| formula | symmetry | method | result |
|---|---|---|---|
| AgAsSeS | #6 | r²SCAN | volume of the conventional unit cell (Z = 1) 89.04 Å³ |
| Ti₂HfScN₄ | #10 | r²SCAN | volume of the conventional unit cell 83.60 Å³; number of formula units Z 1 |
| B4N3P | Cm | GFN1-xTB (tight binding) | volume of the conventional unit cell (Z = 2) 118.8 Å³ |
| Tl2CoSnTe4 | I-42m | r²SCAN | volume of the conventional unit cell 521.0 Å³; number of formula units Z 2; volume per atom 32.56 Å³ |
| stephanite (Ag₅SbS₄) | - | r2SCANh | volume of the conventional unit cell 852.8 Å³; number of formula units Z 4 |
| CsRbV2N4 | F-43m | HSE06 | volume of the conventional unit cell (32 atoms) 560.1 Å³; volume per atom 17.50 Å³ |
| Ga₂Al₃CoNb₃ | #189 | MACE-MPA-0 (machine-learned potential) | volume of the conventional unit cell 137.1 Å³; number of atoms in the cell 9 |
| SnY₃Rb₃Se₈ | #166 | r2SCAN+rVV10 | volume of the conventional unit cell (hexagonal axes, 45 atoms) 1421 Å³ |
| Ga₇P₂As₂Sb₃ | #160 | GGA-PBEsol | volume of the conventional unit cell (hexagonal axes) 1024 Å³; number of formula units Z 3 |
| hcp Rh | - | GGA-PBE | volume of the conventional unit cell (2 atoms) 28.25 Å³; volume per atom 14.12 Å³ |
| Cu₂KS₂ | #164 | rev-vdW-DF2 | volume of the conventional unit cell (5 atoms) 95.85 Å³ |
| In₅Ni₂Sc₄ | #10 | r²SCAN | volume of the conventional unit cell (11 atoms) 223.3 Å³ |
| Ni₄V₃Sb₄ | #121 | r2SCAN+rVV10 | volume of the conventional unit cell 386.8 Å³; number of formula units Z 2; volume per atom 17.58 Å³ |
| GaSc₂N₃ | #71 | GGA-PBEsol | volume of the conventional unit cell 127.6 Å³; number of formula units Z 2 |
| CuIr₂Rh₂ | #164 | r²SCAN | volume of the conventional unit cell (Z = 1) 68.20 Å³ |
| Co₄Ca₄SiGeN₂ | #12 | r²SCAN | volume of the conventional unit cell (24 atoms) 401.2 Å³ |